WC-type MoP, under +4.5% shear between [0001] and [11-20]
functional: DFT-HSE06
mean density of states in a window of roughly ±0.2 eV centred on EF: 0.286 states/eV per atom
average vF: 7.870 10⁵ m/s
E_strain: 17.01 meV atom⁻¹
shearing stress: 8.583 GPa